Calculations on 33R-SiC (R3m) (at 600 K) with r2SCAN meta-GGA yield a cubic anharmonic force as a percentage of the harmonic force at classical thermal displacements of 14, a percentage contribution of four-phonon processes to the scattering of heat-carrying phonons of 3 and a coherences' conductivity κ_C as a percentage of total lattice thermal conductivity of 2.
With r2SCAN meta-GGA, we obtain for CuMg2V2O8 (P2_1/c) (600 K) a cubic anharmonic force as a percentage of the harmonic force at classical thermal displacements of 22, a percentage contribution of four-phonon processes to the scattering of heat-carrying phonons of 11 and a coherences' conductivity κ_C as a percentage of total lattice thermal conductivity of 23.
With r2SCAN meta-GGA, we obtain for olivine-type NaGdGeO4 (300 K) a cubic anharmonic force as a percentage of the harmonic force at classical thermal displacements of 16, a percentage contribution of four-phonon processes to the scattering of heat-carrying phonons of 5 and a coherences' conductivity κ_C as a percentage of total lattice thermal conductivity of 8.
Calculations on Rb4Fe2O5 (C2/c) (300 K) with r2SCAN+U yield a cubic anharmonic force as a percentage of the harmonic force at classical thermal displacements of 21, a percentage contribution of four-phonon processes to the scattering of heat-carrying phonons of 18 and a coherences' conductivity κ_C as a percentage of total lattice thermal conductivity of 36.